Computed values

- SnSiGe2 (space group Pmc21), (010) surface, 21.3 Å film, hydrogen-capped: PBEsol surface energy referenced to the bulk and molecular H₂ 0.408 J m⁻²